[r²SCAN] tetragonal Ba3 O9 Ta1 Ti2 [P4/mmm]: volume of the unit cell = 197.9 Å³, number of atoms in the cell = 15, volume per atom = 13.19 Å³
[EAM (force field)] hexagonal nickel [P6_3/mmc]: volume of the conventional unit cell (4 atoms) = 43.74 Å³
[r2SCAN+rVV10] SiGe [Imm2]: unit cell volume = 178.9 Å³, number of formula units Z = 4
[PBEsol] WNi7 [P-6m2]: cell volume V (8 atoms) = 87.69 Å³
[r²SCAN] trigonal Ca3 Cu2 P4 Zn2 [P-3m1]: unit-cell volume (11 atoms) = 204.8 Å³
[rigid-ion Morse (force field)] Ba6SiGeO10 [I-42m]: conventional cell volume = 623.6 Å³, number of formula units Z = 2
[PBEsol] SrYPt2Ga2 [P-3m1]: unit cell volume = 128.4 Å³, number of atoms in the cell = 6, volume per atom = 21.39 Å³
[r²SCAN] tetragonal Co1 Mg1 Zn1 [P4_122]: unit cell volume = 174.2 Å³, number of formula units Z = 4
[WC] NaLi2MoF6 [R-3]: unit cell volume (hexagonal axes) = 364.8 Å³, number of atoms in the cell = 30
[CAM-B3LYP] trigonal Ba1 Ca2 Mg1 O8 Si2 [P-3]: volume of the unit cell (14 atoms) = 174.1 Å³
[MACE-MPA-0 (machine-learned potential)] hexagonal Ge1 Pd2 [P6_3/mmc]: unit-cell volume (Z = 2) = 92.26 Å³
[r2SCAN-L] orthorhombic rubidium hydrogen sulfide [Cmcm]: volume of the unit cell = 303.2 Å³, number of atoms in the cell = 12
[r²SCAN] orthorhombic Ca2 Ga2 O5 [Ima2]: unit cell volume (Z = 4) = 434.5 Å³
[BEEF-vdW] tetragonal La2 Nb3 Ru6 Ta1 [I4mm]: volume of the conventional unit cell = 439.5 Å³, number of atoms in the cell = 24, volume per atom = 18.31 Å³
[r²SCAN] trigonal Ru2 Sc3 Zn1 [P-3m1]: unit cell volume = 202.3 Å³, number of atoms in the cell = 12
[r²SCAN] tetragonal B1 Fe2 Ga2 La1 [P4/mmm]: unit-cell volume = 94.62 Å³, number of formula units Z = 1